Simulation summary

According to PBEsol+DMFT, Ti₂Pt₂InSb (I4̄2d, No. 122) has a theoretical E_gap of 0.69 eV.
At the r2SCAN meta-GGA level, Y₃Sc₂S₇ (Cm, No. 8) (remark: metallic, and in good metals electrons carry most of the heat) shows a B/G of 1.87, a vl of 6.24 km s⁻¹, a transverse sound velocity of 3.49 km s⁻¹, an average sound speed v_avg of 3.88 km s⁻¹, a Debye characteristic temperature of 417 K and a theoretical minimum κL of 0.96 W/(m·K).
At the MGGAC level, Ta₄AlSi (P4/mcc, No. 124) shows a D(E) averaged from about 0.4 eV below to about 0.4 eV above EF of 0.526 states/eV per atom.
At the r2SCAN + spin-orbit coupling level, electrons in Sr₂P₂S₆ (P2₁/c, No. 14) shows a peak thermoelectric power factor per relaxation time at 300 K for a thermopower magnitude of 100 μV/K or more of 9.2 ×10¹⁰ W/(m K² s).
At the r2SCAN meta-GGA level, Y₃GeC (Cmcm, No. 63) shows a site-resolved magnetic moment (Ge) of -0.04 μB.
According to r2SCAN meta-GGA, B on C's site next to Cl on C's site in 4H-SiC (P63mc) has a charge-state transition level (2+/+) referenced to the VBM of 1.70 eV, a charge-state transition level (+/0) referenced to the VBM of 2.06 eV, an acceptor ionization energy (0/-) of 2.41 eV and a charge-state transition level (-/2-) referenced to the VBM of 2.69 eV.
At the r2SCAN+rVV10 level, CrPoBr (P3m1) shows a mean Bader charge on chromium atoms of 1.05 e, a mean Bader charge on polonium atoms of -0.40 e and a mean Bader charge on bromine atoms of -0.65 e.
At the r2SCAN meta-GGA level, Cs₃NaGe₄ (Cmcm, No. 63) shows a CBM effective mass of 0.45 m0.
At the r2SCAN + spin-orbit coupling level, holes in KTl (P6₃/mmc, No. 194) (remark: The undoped crystal's own electrons and holes change the coefficient by 10 μV/K or more up to 10²⁰ per cm³ at 300 K, up to 10²⁰ at 600 K and up to 10²⁰ at 900 K, and the second set's often at heavier doping and lower temperature too. Those values, of which some even have their sign reversed, hang on the overlap, and on giving electrons and holes the same relaxation time. r2SCAN can close a real gap) shows a thermopower at 300 K for a doping level of 1e+18 cm⁻³ of 29 μV/K, a thermopower at 300 K for a doping level of 1e+19 cm⁻³ of 66 μV/K, a thermopower at 300 K for a doping level of 1e+20 cm⁻³ of 124 μV/K and a thermopower at 300 K for a doping level of 1e+21 cm⁻³ of 40 μV/K.
At the HSE06 + spin-orbit coupling level, Sr₂CuZn₂P₃ (P6₃/mmc, No. 194) shows a Sa (undoped, 600 K) of 292 μV/K and a Sa (undoped, 900 K) of 173 μV/K.
According to PET-MAD-S 1.6 (machine-learned potential), the (1 1 0) surface plane of HfPdCu (I4mm, No. 107) (9.5-Å-thick slab) has a surface formation energy of 1.68 J m⁻².
At the r2SCAN meta-GGA level, Sc₂InN₃ (P3̄m1, No. 164) shows an a-axis lattice constant of 3.240 Å, a cell length c of 7.838 Å, a density of 5.751 g/cm3, a mean NN distance of 2.266 Å, a smallest first-neighbour distance of nitrogen of 2.250 Å and a maximum distance from N to its first-shell neighbors of 2.318 Å.
According to r2SCAN meta-GGA, a random alloy of InN0.979As0.021 (P63mc) has a ΔE_mix of 16.4 meV per atom, an Ω (regular solution model) of 1.613 eV per shared site, a density of 6.84 g/cm3 and a relative excess volume V^E/V_Vegard of -0.1 %.
At the r2SCAN meta-GGA level, RbY(SO₄)₂ (P2/c, No. 13) shows a r²SCAN bandgap excluding SOC of 6.55 eV.
According to r2SCAN meta-GGA, NiIrGe2 (P21/m) has a 4p-projected electron count per Ge site in the occupied bands of 2.8 and an EF-referenced center of mass of the occupied Ge 4p partial DOS of -4.09 eV.
According to HSE06 hybrid DFT, BaCrF₇ (P2₁/c, No. 14) has a theoretical min. direct gap of 0.23 eV.
At the PBE0 level, gallium-site beryllium adjacent to lithium at an interstitial site (Be_Ga–Liᵢ) in monoclinic gallium sesquioxide shows an Eb (positive = bound) for (Be_Ga–Liᵢ)[+] from Be_Ga[0] + Liᵢ[+] of 0.48 eV and an Eb (positive = bound) for (Be_Ga–Liᵢ)[0] from Be_Ga[-] + Liᵢ[+] of 1.15 eV.
At the phonons at Γ and the response to a field (r2SCAN) level, YZrO3 (C2) shows an AMSET input static dielectric constant ε0 of 23.2 and an effective phonon energy for polar optical scattering of 59 meV.
According to r2SCAN meta-GGA, Sr₂Al₃Ge (R3̄m, No. 166) has a magnitude of the Al quadrupole coupling constant of 7.21 MHz, a highest Al NQR frequency of 2.03 MHz, a zz component of the Ge electric-field-gradient tensor in its principal axis system of 9.27 ×10²¹ V/m², a Ge quadrupolar asymmetry parameter ηQ of 0.00, a magnitude of the Ge quadrupole coupling constant of 43.9 MHz and a highest Ge NQR frequency of 7.32 MHz.
According to r2SCAN + spin-orbit coupling, Cs₃PaF₈ (I4/mmm, No. 139) has a valence-band spin-splitting energy of 0.00 meV, a spin-splitting parameter α of the valence band of 0.00 eV Å, an energy separation of the spin-split conduction bands of 0.00 meV and a spin-splitting strength α in the conduction band of 0.00 eV Å.
According to r2SCAN meta-GGA, SrZrRuO6 (P-31c) has a zz component of the O electric-field-gradient tensor in its principal axis system of 4.93 ×10²¹ V/m², an O quadrupolar asymmetry parameter ηQ of 0.68, a magnitude of the O quadrupole coupling constant of 3.05 MHz and a highest O NQR frequency of 0.852 MHz.
According to DFT (PBEsol), Rb₂TiCl₅ (P4/mmm, No. 123) has a V/N of 29.7 Å3/atom.
According to r2SCAN+rVV10, MgAl₂As₂Se (Pmn2₁, No. 31) has a density of 3.58 g/cm3, an energy relative to competing phases of 25 meV per atom and an atomization energy per atom of 3.89 eV per atom.
At the r2SCAN + spin-orbit coupling level, TiCrP (P6̄2m, No. 189) shows an orbital moment of Ti for c-axis magnetisation of -0.003 μB and an orbital moment μL of Ti for spins parallel to the a axis of -0.003 μB.
According to r2SCAN+rVV10, FrPd₂Sb (Pmmn, No. 59) has a lightness in the CIE L*a*b* color space of 66, a color coordinate a* of 8, a CIE 1976 b* coordinate of -3 and a C* (CIELAB color) of 8.
At the r2SCAN+rVV10 level, RuSF₂ (C2/m, No. 12) shows a V/N of 15.0 Å3/atom.
At the r2SCAN+U level, RbMnCrF₆ (P312, No. 149) shows a magnetization M of 0.89 μ_B/atom.
At the r2SCAN meta-GGA level, Ta₅FeRu₄ (P4/mmm, No. 123) shows a density of states at the Fermi energy including spin-orbit interaction of 0.58 per eV per atom and an atomization energy per atom with SOC of 6.98 eV per atom.
According to HSE06 + spin-orbit coupling, the In₀.₅₆₂₅Al₀.₁₈₇₅Ga₀.₂₅As–InP heterointerface, (110) orientation, at the in-plane lattice constant of InP has an electron barrier from In₀.₅₆₂₅Al₀.₁₈₇₅Ga₀.₂₅As into InP of 0.140 eV, a hole barrier from In₀.₅₆₂₅Al₀.₁₈₇₅Ga₀.₂₅As into InP of 0.360 eV, a theoretical band gap Eg of In₀.₅₆₂₅Al₀.₁₈₇₅Ga₀.₂₅As of 0.885 eV and a theoretical band gap Eg of InP of 1.384 eV.
At the DFT (PBEsol) level, MgHgTe₂ (P3m1, No. 156) (remark: doubtful: the gap is so narrow that the bands may be inverted) shows a harmonic mean of the directional hole effective masses of 0.112 m0.
At the r2SCAN+rVV10 level, CsCdInI₄ (P2₁/m, No. 11) shows a V/N of 43.3 Å3/atom.
According to r2SCAN meta-GGA, Ta4Ru5Ge (P4/mmm) has a 5d-projected electron count per Ta site in the occupied bands of 3.8, an EF-referenced center of mass of the occupied Ta 5d partial DOS of -3.45 eV, a 4d-projected electron count per Ru site in the occupied bands of 7.3, an EF-referenced center of mass of the occupied Ru 4d partial DOS of -3.35 eV, a 4s-projected electron count per Ge site in the occupied bands of 1.3 and an EF-referenced center of mass of the occupied Ge 4s partial DOS of -10.29 eV.